According to r2SCAN+rVV10, Cs2KI3 (P-3m1) has a mean Bader basin volume V_Bader of Cs of 42.0 Å³, a mean Bader basin volume V_Bader of K of 23.9 Å³ and a mean Bader basin volume V_Bader of I of 63.8 Å³.
According to DFT-r2SCAN, CaNiRuAs2 (I-4m2, #119) has a mean Bader basin volume V_Bader of Ca of 14.0 Å³, a mean Bader basin volume V_Bader of Ni of 12.9 Å³, a mean Bader basin volume V_Bader of Ru of 18.1 Å³ and a mean Bader basin volume V_Bader of As of 22.2 Å³.
According to DFT-r2SCAN, CaNi4C (P6/mmm) has a mean Bader basin volume V_Bader of Ca of 12.1 Å³, a mean Bader basin volume V_Bader of Ni of 12.9 Å³ and a mean Bader basin volume V_Bader of C of 8.4 Å³.
According to r2SCAN+U, KSrFeAmO6 (F-43m, #216) has a mean Bader basin volume V_Bader of K of 16.1 Å³, a mean Bader basin volume V_Bader of Sr of 17.0 Å³, a mean Bader basin volume V_Bader of Fe of 7.2 Å³, a mean Bader basin volume V_Bader of Am of 13.4 Å³ and a mean Bader basin volume V_Bader of O of 13.3 Å³.
At the r2SCAN+U level, Li2Cr3WO8 (Cc) shows a mean Bader basin volume V_Bader of Li of 2.9 Å³, a mean Bader basin volume V_Bader of Cr of 7.7 Å³, a mean Bader basin volume V_Bader of W of 9.9 Å³ and a mean Bader basin volume V_Bader of O of 12.7 Å³.
According to DFT-r2SCAN, ScVNi2Sn2 (Pmn21, #31) has a mean Bader basin volume V_Bader of Sc of 11.2 Å³, a mean Bader basin volume V_Bader of V of 12.0 Å³, a mean Bader basin volume V_Bader of Ni of 17.1 Å³ and a mean Bader basin volume V_Bader of Sn of 23.9 Å³.
According to DFT-r2SCAN, Zr5As3S (P63/mcm) has a mean Bader basin volume V_Bader of Zr of 15.2 Å³, a mean Bader basin volume V_Bader of As of 24.2 Å³ and a mean Bader basin volume V_Bader of S of 18.3 Å³.
According to DFT-r2SCAN, Sr2Pt4Zn3Ga (P-4m2, #115) has a mean Bader basin volume V_Bader of Sr of 17.8 Å³, a mean Bader basin volume V_Bader of Pt of 25.6 Å³, a mean Bader basin volume V_Bader of Zn of 13.9 Å³ and a mean Bader basin volume V_Bader of Ga of 15.1 Å³.